Computed values

Within r2SCAN+rVV10, C18H20CoN4O6 (space group P-1) is found to have a mean atoms-in-molecules (AIM) basin volume for N of 13.1 Å³, a mean atoms-in-molecules (AIM) basin volume for H of 5.2 Å³, a mean atoms-in-molecules (AIM) basin volume for Co of 9.2 Å³, a mean atoms-in-molecules (AIM) basin volume for C of 9.6 Å³ and a mean atoms-in-molecules (AIM) basin volume for O of 15.6 Å³.